Mg15Bi (P-6m2) was studied in r²SCAN, where its (ρλ)_max (worst transport axis) equals 17.3 ×10⁻¹⁶ Ω m².

tetragonal La12In3Bi (P4/mmm) was studied in r²SCAN, where its (ρλ)_max (worst transport axis) equals 22.9 ×10⁻¹⁶ Ω m² and its spin polarisation of the current equals 8 %.

trigonal Mg6Ir2Pd (P-3m1) was studied in r²SCAN, where its (ρλ)_max (worst transport axis) equals 24.6 ×10⁻¹⁶ Ω m².

tetragonal CrPd9Ga2 (P4/mmm) was studied in r²SCAN, where its (ρλ)_max (worst transport axis) equals 19.2 ×10⁻¹⁶ Ω m².

monoclinic In3Sn2Bi (P2_1/m) was studied in r²SCAN, where its (ρλ)_max (worst transport axis) equals 15.1 ×10⁻¹⁶ Ω m².

orthorhombic NbRhSi (Pnma) was studied in r²SCAN, where its (ρλ)_max (worst transport axis) equals 57.8 ×10⁻¹⁶ Ω m².

Within r²SCAN+rVV10, CoCrSe4 (P2/m) is found to have a (ρλ)_max (worst transport axis) of 27.5 ×10⁻¹⁶ Ω m² and a spin polarisation of the current of 21 %.

monoclinic Zr3CoSi3 (C2/m) was studied in r²SCAN, where its (ρλ)_max (worst transport axis) equals 48.5 ×10⁻¹⁶ Ω m².

Within r²SCAN, rhombohedral Ta4WC5 (R-3m) is found to have a (ρλ)_max (worst transport axis) of 9.05 ×10⁻¹⁶ Ω m².

tetragonal RhPtAu2 (P4mm) was studied in r²SCAN, where its (ρλ)_max (worst transport axis) equals 19.5 ×10⁻¹⁶ Ω m².

Within r²SCAN, rhombohedral La2Pt7 (R-3m) is found to have a (ρλ)_max (worst transport axis) of 24.8 ×10⁻¹⁶ Ω m².

Cs5PtBi2 (R-3m) was studied in r²SCAN+rVV10, where its (ρλ)_max (worst transport axis) equals 508 ×10⁻¹⁶ Ω m².

hexagonal Zr4AuC2Bi (P-6m2) was studied in r²SCAN, where its (ρλ)_max (worst transport axis) equals 24.2 ×10⁻¹⁶ Ω m².

orthorhombic strontium digallide (SrGa2) (Imma) was studied in r²SCAN, where its (ρλ)_max (worst transport axis) equals 59.4 ×10⁻¹⁶ Ω m².

orthorhombic Ir3Ga2B (Pmm2) was studied in r²SCAN, where its (ρλ)_max (worst transport axis) equals 18.9 ×10⁻¹⁶ Ω m².

tetragonal HfZr2Sn2 (P4/mbm) was studied in r²SCAN, where its (ρλ)_max (worst transport axis) equals 23.4 ×10⁻¹⁶ Ω m².

Within r²SCAN, monoclinic Cr2As3 (C2/m) is found to have a (ρλ)_max (worst transport axis) of 145 ×10⁻¹⁶ Ω m².

Within r²SCAN, Ti6C2O2N (C2/m) is found to have a (ρλ)_max (worst transport axis) of 23.5 ×10⁻¹⁶ Ω m².

Y2Bi (I4/mmm) was studied in r²SCAN+rVV10, where its (ρλ)_max (worst transport axis) equals 34.2 ×10⁻¹⁶ Ω m² and its spin polarisation of the current equals 32 %.

rhombohedral Rh2ZnSn4 (R-3m) was studied in r²SCAN, where its (ρλ)_max (worst transport axis) equals 31.6 ×10⁻¹⁶ Ω m².

Within r²SCAN, La3Y2Ag3 (Immm) is found to have a (ρλ)_max (worst transport axis) of 30.7 ×10⁻¹⁶ Ω m².

Within r²SCAN, Pd5AgP2 (Immm) is found to have a (ρλ)_max (worst transport axis) of 18.9 ×10⁻¹⁶ Ω m².

tetragonal Ca2Pt3AgSn4 (P-4m2) was studied in r²SCAN, where its (ρλ)_max (worst transport axis) equals 39.6 ×10⁻¹⁶ Ω m².

Within r²SCAN+U, trigonal Sr3YFe2O9 (P-3m1) is found to have a (ρλ)_max (worst transport axis) of 43.4 ×10⁻¹⁶ Ω m² and a spin polarisation of the current of 100 %.

Within r²SCAN+U+rVV10, monoclinic AgNiBr4 (P2/m) is found to have a (ρλ)_max (worst transport axis) of 73.5 ×10⁻¹⁶ Ω m² and a spin polarisation of the current of -99 %.

Within r²SCAN, tetragonal Sr2Ir4ZnSb3 (P-4m2) is found to have a (ρλ)_max (worst transport axis) of 36.0 ×10⁻¹⁶ Ω m².

Ni3GaSn5 (C2/m) was studied in r²SCAN, where its (ρλ)_max (worst transport axis) equals 26.9 ×10⁻¹⁶ Ω m².

Within r²SCAN, rhombohedral CaAu2Zn2Ga2 (R-3m) is found to have a (ρλ)_max (worst transport axis) of 20.6 ×10⁻¹⁶ Ω m².

Within r²SCAN+U, monoclinic Ca2FePdO6 (C2/m) is found to have a (ρλ)_max (worst transport axis) of 54.5 ×10⁻¹⁶ Ω m².

Within r²SCAN, tetragonal CaLa2MgIr (P4/mmm) is found to have a (ρλ)_max (worst transport axis) of 33.1 ×10⁻¹⁶ Ω m².

orthorhombic CaSnSb (Cmcm) was studied in r²SCAN+rVV10, where its (ρλ)_max (worst transport axis) equals 17.4 ×10⁻¹⁶ Ω m².

Within r²SCAN, monoclinic Ba2In3Ge (Cm) is found to have a (ρλ)_max (worst transport axis) of 57.1 ×10⁻¹⁶ Ω m².